Crystal & Symmetry & Method & Remark & Result \\
\hline
ε-FeSi-type NiSi & - & AM05 & - & unit cell volume (Z = 4) 88.68 Å³ \\
ZnI$_{2}$O$_{6}$ & P2$_{1}$ & AM05 & doubtful: it relaxed to a cell whose proportions differ from the given one's by over 8% & unit-cell volume (Z = 2) 248.6 Å³ \\
HfRu2TiO8 & P4mm & SevenNet-l3i5 (machine-learned potential) & - & cell volume V 119.2 Å³; number of atoms in the cell 12 \\
ordered ScTe$_{0.5}$Se$_{0.5}$ & P4/mmm & HSE06 & - & unit cell volume 91.05 Å³; number of atoms in the cell 4 \\